First-principles data

- TiGeO4 (Cmmm), +1.5% uniaxial strain along [001]: r2SCAN meta-GGA energy relative to the unstrained cell 2.785 meV/atom, uniaxial stress, positive in tension 6.147 GPa
- GeBi2SeTe3 (R3m), +3.6% biaxial strain in the (11-20) plane, other dimensions held: GFN1-xTB (tight binding) energy relative to the unstrained cell 24.18 meV/atom, mean in-plane stress, positive in tension 2.833 GPa